When Ho6CoBi2 (P-62m) is calculated with r2SCAN+rVV10, the total magnetization excluding 4f moments is 3.19 μB per formula unit, the magnetization μ₀M without 4f moments is 0.15 T and the spin polarization P at E_F (%, excl. 4f moments) is 25.